RbPb₂NpCl₈ (Pmmm, no. 47) by r²SCAN+rVV10 → sizes of spin moments (with spin-orbit coupling, Np) 3.62 μB, net spin moment (with spin-orbit coupling) 3.88 μB per formula unit
InGa₂Hf₃Se₉ (P3̄1m, no. 162) by r²SCAN+rVV10 → shear modulus 22 GPa, Young's modulus 53 GPa